Q: What does DFT (r2SCAN) give for La3AuGe3 (No. 44)?
A: The net magnetisation is 0.00 μB per formula unit.

Q: What does r2SCAN+rVV10 give for Mo5NiP2 (No. 140)?
A: The net magnetic moment is 0.00 μB per formula unit.

Q: What does DFT (PBE) give for Co4NiCu (No. 8) (remark: another spin order may be lower)?
A: The net magnetic moment is 7.15 μB per formula unit.

Q: What does PBEsol+SOC give for WCo7 (No. 225)?
A: The total spin moment is 7.66 μB per formula unit.